trigonal CaGeSeO6 in P-31c, no. 163, at 600 K by r²SCAN -> median mean free path (MFP) of heat-conducting phonons 15 nm, κ-weighted median phonon speed 3.7 km s⁻¹, median lifetime of the phonons responsible for heat conduction 4.2 ps
trigonal SnMg2F6 in P-31m, no. 162, at 300 K by r²SCAN -> median mean free path (MFP) of heat-conducting phonons 2.2 nm, κ-weighted median phonon speed 2.4 km s⁻¹, median lifetime of the phonons responsible for heat conduction 1.2 ps